DFT results

AM05 gives Ru2Ge (Immm) an E_form of 0.06 eV/atom.
r2SCAN+U predicts that Cr8Ti7SnF48 (I4/mmm) (remark: the magnetic order is undecided) has a site magnetic moment (max.) of 3.13 μB, a saturation magnetization of 0.19 T and an energy of the lowest non-ferromagnetic order relative to the ferromagnetic state of 0.0 meV per magnetic atom.
PET-OMat-S+D3(BJ) (machine-learned potential) predicts that AgPbAlTe3 (Cm) (using the AgCdAlTe3 cell parameters) (remark: without LO-TO splitting) has a maximum zone-center phonon frequency (no LO-TO splitting) of 362 cm⁻¹.
r2SCAN with spin–orbit coupling gives CoB (I41/amd) a MAE density of 0.35 MJ/m³, a magnetocrystalline anisotropy energy of 0.034 meV per magnetic atom, a μ₀H_a of 3.8 T, a κ (magnetic hardness) of 2.84, a theoretical (BH)_max of 11 kJ/m³ and a total spin magnetisation (μ₀M_spin) of 0.23 T.
r²SCAN gives Ca3Ni6Sb4As2 (Immm) a plasma frequency of 3.91 eV, a root-mean-square Fermi velocity of 4.89 ×10⁵ m/s, an interconnect figure of merit ρλ of 16.8 ×10⁻¹⁶ Ω m², a lowest Drude plasma frequency of 2.54 eV, a Drude plasma energy (maximum over directions) of 4.91 eV and a ρ × λ (best axis) of 11.5 ×10⁻¹⁶ Ω m².
r2SCAN with spin–orbit coupling predicts that RhSeF (P3m1) (remark: The undoped crystal's own electrons and holes change the coefficient by 10 μV/K or more up to 10¹⁸ per cm³ at 900 K, and the second set's often at heavier doping and lower temperature too. Those values hang on the gap, and on giving electrons and holes the same relaxation time. r2SCAN usually makes a gap too narrow. HSE06 gives these bands a gap of 1.67 eV) has a Seebeck coefficient α at 600 K without doping of 30 uV/K and a Seebeck coefficient α at 900 K without doping of -55 uV/K.
r²SCAN predicts that YbOsF6 (Fm-3m) has a F-site Vzz of 14.2 ×10²¹ V/m² and an asymmetry parameter of the electric field gradient at F of 0.22.
r²SCAN gives a (111)-oriented surface of BaRu2Ge2 (Fddd) (Ba-terminated, with Ge beneath) a γ_surf of 1.08 J m-2.
HSE06 with spin–orbit coupling gives holes in Sr5Sb3F (I4/mcm) a S (600 K, doping 1e+18 cm⁻³) of 471 uV/K, a S (600 K, doping 1e+19 cm⁻³) of 279 uV/K, a S (600 K, doping 1e+20 cm⁻³) of 126 uV/K and a S (600 K, doping 1e+21 cm⁻³) of 47 uV/K.
rVV10 gives Hg2Ga2S3Se (Cm) (using the In2Ga2S3Se cell parameters) (remark: without LO-TO splitting) a maximum zone-center phonon frequency (no LO-TO splitting) of 338 cm⁻¹.
r²SCAN gives ScMn3Ge2 (P6_3/mmc) a minimum manganese–germanium bond distance d_min of 2.49 angstrom, a nearest-neighbour Mn–Mn distance of 2.64 angstrom and a minimum scandium–germanium bond distance d_min of 2.89 angstrom.
r²SCAN predicts that La8ScMg2 (C2/m) has a worst-axis ρ0λ of 29.7 ×10⁻¹⁶ Ω m² and a current spin polarisation P of -5 %.
r²SCAN predicts that LuAg(CO3)2 (C2/c) has an electron effective mass at 15° from [101] of 0.60 m_0, an electron effective mass along the b axis of 0.88 m_0 and an electron effective mass at 3° from [10−1] of 1.1 m_0.
HSE06 gives a slab model of the (110) surface of HfAuCuIn (about 9 Å thick, with nickel in place of the outermost copper) a calculated E_gap of 0.00 eV.
r2SCAN+rVV10 gives C16H14N2OS (P21) an effective mass of holes in the a direction of 1.4 m_0, a b-axis hole effective mass of 9.8 m_0 and a hole effective mass perpendicular to the ab plane of 32 m_0.
r²SCAN gives HfOsAs (P-62m) a wavelength of the dip in R(λ) of 740 nm and a reflectance at the local minimum of the reflection spectrum of 46 %.
r2SCAN+rVV10 predicts that a neutral vacant In site (Va_In) in BiIn3S6 (P2_1/m) (Wyckoff 2e, x = 0.88, y = 0.25, z = 0.03, indium-rich growth conditions) has a ΔEf of 4.01 eV.
r2SCAN+U predicts that cobalt metaborate (C2/c) has a CBM effective mass of 29.00 m_0.
r2SCAN with spin–orbit coupling predicts that n-type conduction in Cd4BeS5 (I-4) has a S (300 K, doping 1e+18 cm⁻³) of -286 uV/K, a S (300 K, doping 1e+19 cm⁻³) of -116 uV/K and a S (300 K, doping 1e+20 cm⁻³) of -31 uV/K.
r²SCAN gives Ba2PdZn4Ge3 (P-4m2) a ħω_p (intraband, unscreened) of 3.48 eV, a smallest eigenvalue of the unscreened plasma frequency tensor of 1.69 eV, a lowest plasmon energy of 11.93 eV, a solar absorptance at zero transmittance of 47 %, a T_vis of a 10 nm film of 20 % and a hyperbolic window width of 0.05 eV.
r2SCAN with spin–orbit coupling gives n-type conduction in lanthanum vanadate (P4/nbm) a S (900 K, doping 1e+18 cm⁻³) of -798 uV/K, a S (900 K, doping 1e+19 cm⁻³) of -600 uV/K, a S (900 K, doping 1e+20 cm⁻³) of -404 uV/K and a S (900 K, doping 1e+21 cm⁻³) of -223 uV/K.
r²SCAN gives Sr6YAl(BO3)6 (R-3) a slope of Eg(T) at room temperature from lattice expansion alone of -0.38 meV/K, a lattice expansion contribution to the zero-point renormalization of the band gap of -79 meV and a thermal expansion contribution to the band gap renormalization at room temperature (including zero-point expansion) of -156 meV.
HSE06, as a correction to r2SCAN+rVV10 gives a (100)-oriented surface of Cu2HgSnTe2S2 (C2) a surface HSE06 ionisation potential (IP) for the lowest-energy facet of 5.15 eV and a surface HSE06 electron affinity of 4.41 eV.
r²SCAN gives KIr(HF2)F4 (P1) a highest ν_NQR(H) of 0.049 MHz.